B20 AlPt (under biaxial strain of +1.6% in the (111) plane) was studied in CHGNet 0.3.0 (machine-learned potential), where its lowest Γ-point phonon frequency excluding acoustic modes (imaginary reported as negative) equals 46.79 1/cm.

Within HISS, Ga2Au2CaSr (P-3m1, No. 164) is found to have a lowest Γ-point phonon frequency excluding acoustic modes (imaginary reported as negative) of 59.24 1/cm.

Within PBEsol, HfSrP2O8 (P-3m1, No. 164) is found to have a lowest Γ-point phonon frequency excluding acoustic modes (imaginary reported as negative) of -52.01 1/cm, a mean electronic dielectric constant ε∞ of 3.113, a zero-frequency electronic refractive index (directional average) of 1.764 and a birefringence Δn (ne − no) of 0.000.

BiCa3BrCl2 (P4/mmm, No. 123) was studied in PBEsol, where its lowest Γ-point phonon frequency excluding acoustic modes (imaginary reported as negative) equals -40.52 1/cm, its mean electronic dielectric constant ε∞ equals 5.171, its zero-frequency electronic refractive index (directional average) equals 2.274 and its birefringence Δn (ne − no) equals -0.070.

Within HSE06, CdRu2Al3 (P4/mmm) is found to have a lowest Γ-point phonon frequency excluding acoustic modes (imaginary reported as negative) of 65.85 1/cm.

Cs2SeI4 (I4/mmm, No. 139) (under biaxial strain of +1.2% in the (001) plane) was studied in CHGNet 0.3.0+D3(BJ) (machine-learned potential), where its lowest Γ-point phonon frequency excluding acoustic modes (imaginary reported as negative) equals -29.67 1/cm.

Within PBEsol, InCu2Ta (Fm-3m, No. 225) (under biaxial strain of +3% in the (110) plane) is found to have a lowest Γ-point phonon frequency excluding acoustic modes (imaginary reported as negative) of 107.5 1/cm.

Al2PAs (Pmc21, No. 26) (under 2 GPa) was studied in r2SCAN, where its lowest Γ-point phonon frequency excluding acoustic modes (imaginary reported as negative) equals 77.67 1/cm, its mean phonon thermal conductivity κph at a temperature of 300 K equals 50.80 W m⁻¹ K⁻¹ and its κl,avg (300 K, no isotope scattering) equals 50.80 W m⁻¹ K⁻¹.

Sn3P4 (P-43m) was studied in LDA, where its lowest Γ-point phonon frequency excluding acoustic modes (imaginary reported as negative) equals 79.31 1/cm.

TiRhCu (C2/c) (+4.5% biaxial strain in the (010) plane) was studied in r2SCAN, where its lowest Γ-point phonon frequency excluding acoustic modes (imaginary reported as negative) equals 26.92 1/cm.

Mg4SSeTe2 (P3m1, No. 156) was studied in r2SCAN, where its lowest Γ-point phonon frequency excluding acoustic modes (imaginary reported as negative) equals 32.90 1/cm.

Within HISS, Mn2ScSi2 (I4/mmm, No. 139) (remark: doubtful) is found to have a lowest Γ-point phonon frequency excluding acoustic modes (imaginary reported as negative) of 172.7 1/cm.

GaAlP2 (R-3m) (+3% biaxial strain in the (0001) plane) was studied in SOGGA, where its lowest Γ-point phonon frequency excluding acoustic modes (imaginary reported as negative) equals 55.25 1/cm.

Within PET-MAD-S 1.6 (machine-learned potential), In2V3TiC2 (P3m1, No. 156) is found to have a lowest Γ-point phonon frequency excluding acoustic modes (imaginary reported as negative) of 64.67 1/cm.

Rb2TiCl6 (rubidium hexachlorotitanate) (R-3, No. 148) (keeping the Rb2ZrCl6 lattice) was studied in r2SCAN, where its lowest Γ-point phonon frequency excluding acoustic modes (imaginary reported as negative) equals 29.73 1/cm, its mean electronic dielectric constant ε∞ equals 2.933, its zero-frequency electronic refractive index (directional average) equals 1.713 and its birefringence Δn (ne − no) equals 0.000.

Within r2SCAN+D3(BJ), WVS3Se (P3m1) is found to have a lowest Γ-point phonon frequency excluding acoustic modes (imaginary reported as negative) of 30.63 1/cm.

Within PBEsol, stannite-type ZnCu2GeTe4 (-1.5% strain applied along the [110] axis) is found to have a lowest Γ-point phonon frequency excluding acoustic modes (imaginary reported as negative) of 50.87 1/cm.

Within r2SCAN, InGa3N2As2 (P3m1) is found to have a lowest Γ-point phonon frequency excluding acoustic modes (imaginary reported as negative) of 34.70 1/cm.

Within PBEsol, Al2Ga2BP5 (R3m, No. 160) (under biaxial strain of +0.5% in the (10-10) plane) is found to have a lowest Γ-point phonon frequency excluding acoustic modes (imaginary reported as negative) of 64.22 1/cm.

Within PBEsol, HgTl2PbBr4 (C2/m) (-0.75% biaxial strain in the (010) plane) is found to have a lowest Γ-point phonon frequency excluding acoustic modes (imaginary reported as negative) of 14.23 1/cm, a mean electronic dielectric constant ε∞ of 6.444 and a zero-frequency electronic refractive index (directional average) of 2.538.

Cd2MgSSe2 (Cm, No. 8) was studied in PET-OMat-S+D3(BJ) (machine-learned potential), where its lowest Γ-point phonon frequency excluding acoustic modes (imaginary reported as negative) equals 42.77 1/cm.

Within PBEsol, In2Cd2Zn3S8 (F222, No. 22) (under biaxial strain of -2.4% in the (001) plane) is found to have a lowest Γ-point phonon frequency excluding acoustic modes (imaginary reported as negative) of 39.38 1/cm.

Within MACE-MPA-0 (machine-learned potential), Mn2N (dimanganese nitride) (P63/mmc, No. 194) is found to have a lowest Γ-point phonon frequency excluding acoustic modes (imaginary reported as negative) of 103.3 1/cm.

GaHg2CuSe4 (I-4, No. 82) was studied in AM05, where its lowest Γ-point phonon frequency excluding acoustic modes (imaginary reported as negative) equals 25.20 1/cm.